Calculated properties

r2SCAN with HSE06 band edges run on Ga8As7P (space group F-43m), O on As's site, site 4a at 0 0 0 (remark: further charges may be stable) finished: zero phonon line (hole capture at charge 0) = 0.82 eV, relaxation energy (hole capture at charge 0) = 0.09 eV, emission peak if radiative (hole capture at charge 0) = 0.73 eV, emission width at 300 K (hole capture at charge 0) = 0.16 eV
r2SCAN+rVV10 run on CdGa4Sb4Se (space group R3m, no. 160), at a temperature of 300 K finished: median free path (heat carriers) = 110 nm, median speed (heat carriers) = 2.0 km/s, median lifetime (heat carriers) = 58 ps